First-principles data

At the SevenNet-l3i5 (machine-learned potential) level, Hf₄Ta₄Mn₇Ru (space group P4̄3m) shows a volume of the conventional unit cell (16 atoms) of 246.2 Å³.

At the PET-MAD-S 1.6 (machine-learned potential) level, Si8GeCSn6 (space group Cm) shows a unit-cell volume (32 atoms) of 768.9 Å³.

At the PET-MAD-S 1.6 (machine-learned potential) level, SiGe (space group P6₃/mmc) shows a unit cell volume (4 atoms) of 70.96 Å³.

According to r²SCAN+rVV10, Mg₂ZnP₂ (space group P3m1) has a unit-cell volume of 90.40 Å³ and a number of atoms in the cell of 5.

At the MACE-MPA-0 (machine-learned potential) level, TiCuAl₂ (space group P4/mmm) shows a conventional cell volume (Z = 1) of 58.38 Å³.

At the WC level, rock-salt CdTe (space group Fm-3m) shows a unit cell volume of 213.2 Å³ and a number of atoms in the cell of 8.

At the r²SCAN level, BaNi₂Cu₃ (space group Cmcm) shows a conventional cell volume (Z = 4) of 395.3 Å³.

According to GGA-PBEsol, YLuB₄C₄ (space group P4/m) has a unit cell volume of 97.24 Å³ and a number of atoms in the cell of 10.